DFT results

We ran r²SCAN on Ca2CuAu7 (P-4m2) and found that its electrons per atom (filled shells, Cu 3d) is 9.8, its band centre from the Fermi level (filled shells, Cu 3d) is -2.38 eV, its electrons per atom (filled shells, Au 5d) is 9.8 and its band centre from the Fermi level (filled shells, Au 5d) is -4.61 eV. We ran MACE-MPA-0 (machine-learned potential) on La4Ag2O (I4/mmm) and found that its bulk modulus is 53 GPa. When ZrHfCa2Sb4 (P2/m) is calculated with r2SCAN+rVV10, the elastic constant (C11) is 107 GPa, the elastic constant (C12) is 30.9 GPa, the elastic constant (C13) is 45.7 GPa, the elastic constant (C22) is 107 GPa, the elastic constant (C23) is 46.3 GPa and the elastic constant (C33) is 93.4 GPa. When ZrTa2P (Cmcm) is calculated with r²SCAN, the elastic constant (C44) is 115 GPa, the elastic constant (C55) is 132 GPa and the elastic constant (C66) is 103 GPa. As measured, Pt2Si (I4/mmm) has a work function of 5.6 eV (approximate mid-value of reported values). When the (101) surface of Pt2Si (I4/mmm) is calculated with r²SCAN, the work function is 5.0 eV. We ran r²SCAN on CuY2FrS4 (Cmcm) and found that its mean electron mass is 0.65 m_e. In the lab, Fe3Co2 (Im-3m) shows a saturation magnetisation of 2.45 T (film, electrodeposited with 3 g/L reducer additive, unannealed, under 0.8% boron, VSM). In the lab, Fe0.6Co0.4 (alloy) shows a magnetic anisotropy constant of 0.0045 MJ/m³ (293 K, K1). We ran r2SCAN with spin–orbit coupling on Fe3Co2 (I4/mmm) and found that its magnetic anisotropy constant is -0.024 MJ/m³ and its spin magnetisation is 2.49 T. We ran r²SCAN on Pt2AgS3 (P-3m1) and found that its distance to the next valence band is 0.35 eV. When B4N3P (Cm) is calculated with PET-MAD-S 1.6+D3(BJ) (machine-learned potential), the lowest optical phonon at the zone centre (negative if imaginary) is 350.1 cm⁻¹. When Mg on In's site in CaInF5 (C2/c) is calculated with r2SCAN with HSE06 band edges (remark: further charges may be stable), the emission width at 300 K (electron capture at charge 0) is 0.97 eV. We ran r²SCAN on Sn3La7 (C2/m) and found that its interband ε2 (0.5 eV) is 74, its interband ε2 (0.75 eV) is 47, its interband ε2 (1 eV) is 31, its interband ε2 (1.25 eV) is 26, its interband ε2 (1.5 eV) is 24 and its interband ε2 (2 eV) is 21. When WInO4 (010) (Cmmm) (O termination above InWO2) is calculated with r2SCAN+U, the surface energy is 0.9 J/m2. We ran r²SCAN on cubic FeSrO3 and found that its volume is 11 Å³/atom. When BeZn3Te4 (P-43m) is calculated with r2SCAN+rVV10, the specific heat at 300 K is 0.263 J/(g K). We ran r2SCAN with HSE06 band edges on Mg on In's site in Cu2InAlSe4 (I-4) and found that its transition level above valence band (0/-1) is 0.08 eV and its transition level below conduction band (0/-1) is 1.39 eV. We ran r²SCAN on RbVO8I2 (P-1) (at 300 K) and found that its median speed (heat carriers along the worst direction) is 0.91 km/s and its median lifetime (heat carriers along the worst direction) is 5.8 ps. We ran r2SCAN with HSE06 band edges on a vacancy on the Zn sublattice in GaZn2AgSe4 (I-42m) (in the growth that favours it most) and found that its formation energy with Fermi level in mid gap is 0.89 eV. When Bi2Te3 (P-3c1) is calculated with optB88-vdW, the barrier to sliding is 0.83 meV/Å² and the barrier to sliding, at the harder gap if there are two is 0.83 meV/Å². We ran HSE on a random substitutional alloy of CuAlS1.5Te0.5 (I-42d) and found that its calculated band gap with spin-orbit coupling is 2.32 eV. When MnTiSi4 (P2) is calculated with r²SCAN, the mean Bader basin volume (Ti) is 9.3 Å³, the mean Bader basin volume (Mn) is 11.0 Å³ and the mean Bader basin volume (Si) is 14.4 Å³. We ran r²SCAN on InLa2Si2 (Immm) and found that its electron-phonon coupling constant λ is 0.502 and its electrons' mean free path at 300 K is 5.040 nm. When Ga3Fr (I-4m2) is calculated with r²SCAN, the bulk over shear modulus is 1.17, the longitudinal sound speed is 3.31 km/s, the transverse sound speed is 2.09 km/s, the mean sound speed is 2.30 km/s, the Debye temperature is 229 K and the minimum lattice thermal conductivity is 0.46 W/(m K). We ran HSE on a complex of a substitutional Y impurity at the Sn site and a substitutional Y impurity at the Sn site in α-SnO and found that its binding energy (positive if they attract) (Fermi level at the valence band's top) is 0.25 eV and its binding energy (positive if they attract) (Fermi level at mid-gap) is 0.25 eV. We ran r²SCAN on SiO2-Al2O3 glass (molar ratio 87.6:12.4) (remark: a learned potential made the glass) and found that its formation energy is -2.925 eV/atom.